Computed values

LiBC₂O₄F₂ (#63); DFT-r2SCAN; electrons per atom (filled shells, B 2p): 0.9; band centre from the valence band top (filled shells, B 2p): -6.58 eV; electrons per atom (filled shells, C 2p): 1.9; band centre from the valence band top (filled shells, C 2p): -6.23 eV; electrons per atom (filled shells, O 2p): 4.7; band centre from the valence band top (filled shells, O 2p): -3.36 eV
Ga₃InAsSb₃ (#156); HISS; volume: 28 Å³/atom